Sr5Se4Te (Immm), on the lattice of Ba5Se4Te | PET-OMat-S+D3(BJ) (machine-learned potential) (remark: without LO-TO splitting) | ω_max(Γ): 145 cm⁻¹